Computed values

Calculations on Y3ScRh (space group C2/m) with DFT (r2SCAN) yield an average QTAIM charge of Y of 0.81 e, an average QTAIM charge of Sc of 0.65 e and an average QTAIM charge of Rh of -3.09 e.
With DFT (r2SCAN), we obtain for SrNb2O4 (space group Pbcm) a hole effective mass along the a axis of 0.62 m_e, a hole mass parallel to the c-axis of 0.66 m_e and a b-axis hole effective mass of 0.82 m_e.
Calculations on a configurationally random alloy of Sr3Si0.375Ge0.625O (space group Pnma) with hybrid DFT (HSE06) yield a calculated band gap including spin-orbit coupling of 0.68 eV and a calculated bandgap bowing coefficient b of 0.06 eV.
With r2SCAN+rVV10, we obtain for the Pt (111)/CsS (010) interface a minimum distance across the interface d_min of 2.24 Å and an interface dipole barrier of 2.28 eV.
With DFT-PBEsol, we obtain for FeMn4 (space group I4/m) (remark: not the ground state; doubtful) a heat of formation of 0.0 eV/atom.
Calculations on Cs2NaCrCl6 (space group P-3m1) with r2SCAN+U+rVV10 yield an electron DOS effective mass of 8.6 m_e, an effective density of states at the conduction band edge at 300 K of 6.3e+20 per cm³, an energy of the next same-spin conduction band above the lowest conduction band of 0.04 eV, a valence-band hole effective mass of 14 m_e, a DOS effective mass m*_DOS (holes) of 13 m_e and an effective density of states in the valence band at 300 K of 1.2e+21 per cm³.
With DFT (r2SCAN), we obtain for KAg2IrF8 (space group P2/m) a K-site Vzz of -2.40 ×10²¹ V/m², a (Vxx − Vyy)/Vzz at the K site of 0.37, a magnitude of e²qQ/h at the K site of 3.50 MHz, a frequency of the uppermost K NQR line of 1.79 MHz and an Ag-site Vzz of 5.63 ×10²¹ V/m².
Calculations on HfBeSi (space group P6_3/mmc) with DFT (r2SCAN) (remark: metallic, and in good metals electrons carry most of the heat) yield an electronic heat conductivity λe at 300 K by the Wiedemann–Franz–Lorenz law of 57 W/m-K, a B/G ratio of 1.21, a longitudinal sound velocity vL of 6.15 km/s, a shear wave velocity of 3.86 km/s, a Debye velocity of 4.25 km/s, a Debye temperature (ΘD) of 525 K and a minimum lattice contribution to the thermal conductivity of 1.3 W/m-K.
With r2SCAN+rVV10, we obtain for La3AlVSe7 (space group P63) (at 600 K) a lattice thermal conductivity of 0.80 W/m-K, an isotopically pure lattice thermal conductivity of 0.80 W/m-K, a polycrystalline lattice thermal conductivity (100 nm grain size) of 0.70 W/m-K, a thermal diffusivity α (lattice only) of 0.50 mm²/s, a constant-volume heat capacity of 1.60 MJ/(m³ K) and an anharmonic phonon line width in % of frequency (heat-capacity-weighted average) of 3.0.
Calculations on neutral V_{Li} (11-fold site) in hexagonal trilithium antimonide ((0001)-oriented, in-plane biaxial strain of +2.4%, supercell size 24 atoms) with SCAN (remark: doubtful) yield a net spin magnetisation per cell of 0.250 μ_B and a highest spin magnetic moment among all atomic sites of 0.019 μ_B.
Calculations on cubic rubidium hexafluorogermanate with DFT (r2SCAN) yield an average QTAIM charge of Rb of 0.93 e, an average QTAIM charge of Ge of 2.77 e and an average QTAIM charge of F of -0.77 e.
Calculations on diffusion of the Ti_{Y}-V_{Y} complex in bixbyite yttrium sesquioxide (space group Ia-3) (-2 charge state) with DFT (r2SCAN) yield a migration barrier in all three dimensions of 2.75 eV.
With r2SCAN with HSE06's shift, we obtain for Ge0.22Sb0.18Se0.6 glass (remark: a learned potential made the glass; this method failed a lab check: Tauc gap, between like materials) a calculated optical band gap Eg from the Tauc plot of 1.354 eV.
With r2SCAN+rVV10, we obtain for Ra2AsI (space group R-3m) a mn* parallel to the (001) plane of 0.46 m_e and an electron effective mass along c of 0.45 m_e.
Calculations on AgAl2 (space group Pmmn) with DFT (r2SCAN) yield a λ_dip (reflectance) of 550 nm and a reflectance at the dip of 76 %.
Calculations on Al on B's site in Al3BC3 (space group P63cm) (site 4b at 1/3 2/3 0.26, in the growth that favours it most) with r2SCAN with HSE06 band edges (remark: further charges may be stable) yield an E_f(q = 0, EF = E_VBM) of 1.91 eV, an E_f(q = -1, EF = E_VBM) of 4.07 eV, an E_f(q = -2, EF = E_VBM) of 6.14 eV, an E_f(q = -3, EF = E_VBM) of 9.09 eV and an E_f(q = -4, EF = E_VBM) of 12.05 eV.
Calculations on Al2Si2O7 (space group C2/m) with DFT (r2SCAN) yield a density of 3.436 g/cc, an average nearest-neighbour interatomic distance of 1.665 Å, a lattice parameter a of 5.989 Å, a unit cell dimension b of 7.973 Å, a c of 4.630 Å and an interaxial angle β in the conventional cell of 103.8 °. Experimentally, Al2Si2O7 (metakaolinite) has a density of 2.6 g/cm³ (298 K).
Calculations on C9H3Cl2NO2S (space group C2/c) with r2SCAN+D4 (remark: doubtful) yield a harmonic mean of the directional hole effective masses of 5.743 m_e.
With r2SCAN+rVV10, we obtain for As0.35Te0.53S0.12 glass (remark: a learned potential made the glass) a dielectric constant (electronic part) of 14.5 and a static dielectric constant of 29.7.
With PET-MAD-S 1.6+D3(BJ) (machine-learned potential), we obtain for LaH2Br (space group R-3m) (remark: without LO-TO splitting) an ω_max(Γ) of 1088 cm⁻¹.
With r2SCAN with spin–orbit coupling, we obtain for Ba2ZnBiP (space group P21/m) (remark: The undoped crystal's own electrons and holes change the coefficient by 10 μV/K or more up to 10¹⁸ per cm³ at 600 K and up to 10¹⁹ at 900 K, and the second set's often at heavier doping and lower temperature too. Those values hang on the gap, and on giving electrons and holes the same relaxation time. r2SCAN usually makes a gap too narrow. HSE06 gives these bands a gap of 0.64 eV) a smallest principal value of intrinsic σ/τ at 300 K of 0.00031 ×10¹⁸ per Ω m s, a smallest principal value of intrinsic σ/τ at 600 K of 0.048 ×10¹⁸ per Ω m s and a smallest principal value of intrinsic σ/τ at 900 K of 0.29 ×10¹⁸ per Ω m s.
With DFT (r2SCAN), we obtain for SrY2Si3O10 (space group P-1) a modulus of elasticity in shear of 50.4 GPa, a Young's modulus of 129 GPa, a Poisson ratio (ν) of 0.28, a density of 4.11 g/cc, a bulk modulus (K) of 96.9 GPa and a universal anisotropy index A^U of 1.5.
Calculations on Ba8Sr3CaN4Bi4 (space group I4/mmm) with DFT-PBEsol yield a heat of formation of -0.9 eV/atom.
With r2SCAN+U, we obtain for Ra4NiRe2O12 (space group R-3m) a closest Re–O contact distance of 1.83 Å, a closest Ni–O contact distance of 2.16 Å and a closest Ra–O contact distance of 2.86 Å.